## wurtzite beryllia (No. 186), Li_Be–B_Be center
HSE06 results
pair binding energy (positive = bound) for Fermi energy at the valence band edge: 0.17 eV
pair binding energy (positive = bound) for Fermi energy at mid-gap: 0.83 eV
pair binding energy (positive = bound) for neutral pair from neutral constituents: 8.04 eV

## bixbyite indium sesquioxide (No. 206), Ti_In–N_O center
PBE0 results
pair binding energy (positive = bound) for (N_O–Ti_In)^{•••} formed from N_O^{••} + Ti_In^{•}: 0.28 eV
pair binding energy (positive = bound) for (N_O–Ti_In)^{••} formed from N_O^{•} + Ti_In^{•}: 0.72 eV
pair binding energy (positive = bound) for (N_O–Ti_In)^{×} formed from N_O′ + Ti_In^{•}: 0.53 eV

## monoclinic zirconium oxide, H_i–Hf_Zr center
r2SCAN results
pair binding energy (positive = bound) for (Hf_Zr–H_i)^{•} formed from Hf_Zr^{×} + H_i^{•}: 0.01 eV
pair binding energy (positive = bound) for (Hf_Zr–H_i)′ formed from Hf_Zr^{×} + H_i′: 0.02 eV

## CaF2 (Fm-3m), Na on Ca's site next to a vacancy of Ca
HSE06 results
remark: the host may rearrange around Na_Ca–v_Ca(-1); the host may rearrange around v_Ca(0)
pair binding energy (positive = bound) for (Na_Ca–V_Ca)′ formed from Na_Ca′ + V_Ca^{×}: 0.75 eV

## tetragonal rutile stannic oxide, Zn_Sn–Zn_Sn center
r2SCAN results
remark: the host may rearrange around Zn_Sn–Zn_Sn(0)
pair binding energy (positive = bound) for (Zn_Sn–Zn_Sn)^{×} formed from Zn_Sn^{×} + Zn_Sn^{×}: 0.91 eV

## InGaZnO4 (IGZO) (No. 10), H_i–Sn_Ga center, ordered alloy
HSE06 results
pair binding energy (positive = bound) for (Sn_Ga–H_i)^{••} formed from Sn_Ga^{•} + H_i^{•}: -0.44 eV
pair binding energy (positive = bound) for (Sn_Ga–H_i)^{×} formed from Sn_Ga^{•} + H_i^{•} + 2 e⁻: -0.17 eV

## m-hafnium dioxide, W_Hf–Ba_Hf center
r2SCAN results
pair binding energy (positive = bound) for (Ba_Hf–W_Hf)^{•} formed from Ba_Hf′ + W_Hf^{••}: 0.89 eV
pair binding energy (positive = bound) for (Ba_Hf–W_Hf)^{×} formed from Ba_Hf′′ + W_Hf^{••}: 1.34 eV
pair binding energy (positive = bound) for (Ba_Hf–W_Hf)′ formed from Ba_Hf′′ + W_Hf^{•}: 0.78 eV
pair binding energy (positive = bound) for (Ba_Hf–W_Hf)′′ formed from Ba_Hf′′ + W_Hf^{×}: 0.22 eV

## GaAs (gallium(III) arsenide), S_As–S_As center
HSE06 results
pair binding energy (positive = bound) for Fermi energy at the valence band edge: -0.28 eV
pair binding energy (positive = bound) for Fermi energy at mid-gap: -0.28 eV

## quartz (silicon dioxide) (No. 154), V_O–C_Si center
PBE0 results
pair binding energy (positive = bound) for (C_Si–V_O)′ formed from C_Si^{×} + V_O′: 1.71 eV

## AlN (aluminum nitride), V_Al–Ca_Al center
HSE06 results
remark: the host may rearrange around Ca_Al–v_Al(0); Ca_Al–v_Al can rearrange into a lower defect; v_Al can rearrange into a lower defect
pair binding energy (positive = bound) for (Ca_Al–V_Al)^{×} formed from Ca_Al^{×} + V_Al^{×}: 1.47 eV

## β-silicon nitride, Mg_Si–C_Si center
PBE0 results
remark: some electrons of C_Si–Mg_Si(-4) may be the host's own; C_Si–Mg_Si(-4) may not be converged
pair binding energy (positive = bound) for (C_Si–Mg_Si)′′′′ formed from C_Si′′ + Mg_Si′′: -1.02 eV

## InP (indium(III) phosphide), O_P–C_P center
r2SCAN results
pair binding energy (positive = bound) for (C_P–O_P)^{×} formed from C_P′ + O_P^{•}: 0.38 eV

## GaP (gallium(III) phosphide), Zn_Ga–S_P center
HSE06 results
pair binding energy (positive = bound) for Fermi energy at the valence band edge: 0.63 eV
pair binding energy (positive = bound) for Fermi energy at mid-gap: 0.63 eV
pair binding energy (positive = bound) for Fermi energy at the conduction band edge: 0.63 eV
pair binding energy (positive = bound) for neutral pair from neutral constituents: 2.87 eV

## β-Ga2O3 (C2/m), Hf on Ga's site next to Zn on Ga's site
HSE06 results
pair binding energy (positive = bound) for (Hf_Ga–Zn_Ga)^{•} formed from Hf_Ga^{•} + Zn_Ga^{×}: 0.16 eV
pair binding energy (positive = bound) for (Hf_Ga–Zn_Ga)^{×} formed from Hf_Ga^{•} + Zn_Ga′: 0.56 eV

## h-boron nitride, Mg_B–C_N center
HSE06 results
remark: C_N–Mg_B(-2) has rearranged away from the named sites
pair binding energy (positive = bound) for Fermi energy at mid-gap: 0.43 eV
pair binding energy (positive = bound) for Fermi energy at the conduction band edge: 0.43 eV

## argutite (germanium oxide), H_i–Al_Ge center
HSE06 results
pair binding energy (positive = bound) for Fermi energy at the valence band edge: 0.34 eV
pair binding energy (positive = bound) for Fermi energy at mid-gap: 0.57 eV
pair binding energy (positive = bound) for Fermi energy at the conduction band edge: 0.57 eV
pair binding energy (positive = bound) for neutral pair from neutral constituents: 4.08 eV

## GaN (gallium(III) nitride), Li_i–C_N center
r2SCAN results
pair binding energy (positive = bound) for (C_N–Li_i)^{•} formed from C_N^{×} + Li_i^{•}: 0.20 eV
pair binding energy (positive = bound) for (C_N–Li_i)^{×} formed from C_N′ + Li_i^{•}: 0.66 eV

## cubic boron arsenide (No. 216), Si_B–Si_B center
r2SCAN results
pair binding energy (positive = bound) for (Si_B–Si_B)^{••} formed from Si_B^{•} + Si_B^{•}: -0.46 eV

## ZnO (zinc(II) oxide), Si_Zn–In_Zn center
PBE0 results
pair binding energy (positive = bound) for (In_Zn–Si_Zn)^{•••} formed from In_Zn^{•} + Si_Zn^{••}: -0.94 eV

## zinc blende Si0.5Ge0.5, V_Si–P_Ge center, ordered alloy
HSE06 results
pair binding energy (positive = bound) for Fermi energy at the valence band edge: 0.60 eV
pair binding energy (positive = bound) for Fermi energy at mid-gap: 1.08 eV
pair binding energy (positive = bound) for Fermi energy at the conduction band edge: 1.59 eV
pair binding energy (positive = bound) for neutral pair from neutral constituents: 1.72 eV

## cubic diamond (carbon), Sn_C–Al_C center
HSE06 results
pair binding energy (positive = bound) for Fermi energy at the valence band edge: 3.96 eV
pair binding energy (positive = bound) for Fermi energy at mid-gap: -0.37 eV
pair binding energy (positive = bound) for Fermi energy at the conduction band edge: -1.91 eV
pair binding energy (positive = bound) for neutral pair from neutral constituents: 0.75 eV

## 2H-molybdenum(IV) sulfide (No. 194), V_Mo–N_S center
HSE06 results
remark: the host may rearrange around N_S–v_Mo(-3); N_S–v_Mo(-3) may not be converged; N_S–v_Mo can rearrange into a lower defect
pair binding energy (positive = bound) for (N_S–V_Mo)′′′ formed from N_S′ + V_Mo′′: -0.41 eV

## 2H-tungsten disulphide, V_W–V_S center
HSE06 results
remark: a lower state of v_S–v_W(-1) may be missing
pair binding energy (positive = bound) for (V_S–V_W)′ formed from V_S^{×} + V_W′: 2.06 eV

## α-Al2O3 (R-3c), N on O's site next to a vacancy of Al
HSE06 results
remark: N_O–v_Al can rearrange into a lower defect; the host may rearrange around v_Al(+1); v_Al can rearrange into a lower defect
pair binding energy (positive = bound) for (N_O–V_Al)^{••••} formed from N_O^{•••} + V_Al^{•}: 5.85 eV

## ordered Hf0.5Zr0.5O2 (No. 7), Mg_Hf–Al_Hf center, ordered alloy
PBE0 results
pair binding energy (positive = bound) for (Al_Hf–Mg_Hf)′′′ formed from Al_Hf′ + Mg_Hf′′: -0.07 eV

## Ge (germanium), Sb_Ge–B_Ge center
r2SCAN results
pair binding energy (positive = bound) for (B_Ge–Sb_Ge)^{×} formed from B_Ge′ + Sb_Ge^{•}: 0.40 eV